Computed values

MACE-MPA-0 (machine-learned potential) gives AlRuBi2O6 in No. 166 a conventional cell volume (hexagonal axes, Z = 3) of 376.6 Å³.

r2SCAN+D3(BJ) gives Cu3Pt2 in No. 166 a conventional cell volume (hexagonal axes, Z = 3) of 195.3 Å³ and a volume per atom of 13.02 Å³.